First-principles data

triclinic KZn(HSO4)(SO4)·2H2O (P1, no. 1) / DFT (r2SCAN) / number of electrons in occupied 3p states per K atom 6.0 / DOS-weighted average of E − E_VBM over occupied K 3p states -10.95 eV / number of electrons in occupied 3d states per Zn atom 10 / DOS-weighted average of E − E_VBM over occupied Zn 3d states -3.61 eV / number of electrons in occupied 1s states per H atom 0.4 / DOS-weighted average of E − E_VBM over occupied H 1s states -7.32 eV